Computed values

formula & space group & functional & result \\
\hline
Mg$_3$RhCu$_2$ & P4/mmm, tetragonal & PET-OMAD-S (machine-learned potential) & cell volume V 89.61 Å³; number of atoms in the cell 6 \\
AlN & - & DFT-LDA & unit cell volume (4 atoms) 40.58 Å³ \\
NpSe3 & P21/m & r²SCAN+rVV10 & unit cell volume (Z = 2) 216.6 Å³ \\
Ba2Mg2AlGa & Imma & DFT (r2SCAN) & unit cell volume 756.1 Å³; number of formula units Z 4 \\
YBi$_2$NpO$_8$ & Cmmm, orthorhombic & DFT (r2SCAN) & unit cell volume 382.1 Å³; number of formula units Z 2 \\
beta-W-type Nb$_3$In & - & WC & unit cell volume 146.1 Å³; number of atoms in the cell 8 \\
Ni$_7$Al$_3$ & C2/m, monoclinic & DFT (r2SCAN) & cell volume V (20 atoms) 222.2 Å³; volume per atom 11.11 Å³ \\
EuNi$_2$In$_2$ & C2/m, monoclinic & DFT (r2SCAN) & volume of the unit cell 204.1 Å³; number of atoms in the cell 10 \\
Ti$_2$Nb$_2$Ru & R$\bar{3}$m, rhombohedral & DFT (PBEsol) & conventional cell volume (hexagonal axes) 239.4 Å³; number of formula units Z 3; volume per atom 15.96 Å³ \\
fluorite-type LuH2 & Fm-3m & DFT (PBE) & unit cell volume (12 atoms) 126.4 Å³ \\
Zn$_4$GaAl$_5$S$_{12}$ & P1, triclinic & hybrid DFT (HSE06) & unit cell volume (22 atoms) 480.9 Å³; volume per atom 21.86 Å³ \\
ZrRuSi & P$\bar{6}$2m, hexagonal & DFT (r2SCAN) & unit cell volume (9 atoms) 142.8 Å³ \\
HTaO$_3$ & R$\bar{3}$c, rhombohedral & MACE-MPA-0 (machine-learned potential) & unit cell volume (hexagonal axes, 30 atoms) 276.4 Å³ \\
1T-HfSe$_2$ & - & SevenNet-0+D3(BJ) (machine-learned potential) & volume of the conventional unit cell 72.29 Å³; number of formula units Z 1 \\
BaMnN$_3$ & Pbcm, orthorhombic & DFT (r2SCAN) & cell volume (20 atoms) 314.6 Å³ \\
Zr$_3$PbO$_8$ & C222, orthorhombic & hybrid DFT (HSE06) & unit-cell volume (24 atoms) 350.9 Å³ \\